Calculated properties

[HSE06] a-Zn–Sn–O (20 at.% Zn, 20 at.% Sn and 60 at.% O), Cu interstitial defect, average over sites (remark: this method failed its lab check; a learned potential made the glass; only 1 of 6 sites gave a value): Anderson effective correlation energy U for the +1 charge state = 0.92 eV, Anderson effective correlation energy U for the 0 charge state = -0.41 eV
[HSE06] a-Zr–Al–O (18.2 at.% Zr, 18.2 at.% Al and 63.6 at.% O), S incorporated on the O site, average over sites (remark: this method failed its lab check; a learned potential made the glass; only 1 of 6 sites gave a value): Anderson effective correlation energy U for the 0 charge state = 3.00 eV
[HSE06] a-Hf–O (33.3 at.% Hf and 66.7 at.% O), N incorporated on the O site, average over sites (remark: this method failed its lab check; a learned potential made the glass): Anderson effective correlation energy U for the 0 charge state = -0.25 eV
[HSE06] a-Al–Si–O (25 at.% Al, 12.5 at.% Si and 62.5 at.% O), F incorporated on the O site, average over sites (remark: this method failed its lab check; a learned potential made the glass; HSE06 spreads holes too much in silica; only 2 of 6 sites gave a value): Anderson effective correlation energy U for the 0 charge state = -2.07 eV
[HSE06] amorphous Sc2O3, P on Sc's site, mean over sites (remark: this method failed its lab check; a learned potential made the glass): Anderson effective correlation energy U for the +1 charge state = -2.20 eV
[HSE06] a-Ge–O (33.3 at.% Ge and 66.7 at.% O), Cu incorporated on the Ge site, average over sites (remark: this method failed its lab check; a learned potential made the glass; only 1 of 6 sites gave a value): Anderson effective correlation energy U for the -1 charge state = 1.25 eV
[HSE06] a-Al–N–O (42.9 at.% Al, 14.3 at.% N and 42.9 at.% O), H incorporated on the O site, average over sites (remark: this method failed its lab check in oxides; a learned potential made the glass): Anderson effective correlation energy U for the 0 charge state = -0.74 eV
[HSE06] a-Zr–O (33.3 at.% Zr and 66.7 at.% O), Br interstitial defect, average over sites (remark: this method failed its lab check; a learned potential made the glass): Anderson effective correlation energy U for the 0 charge state = -1.21 eV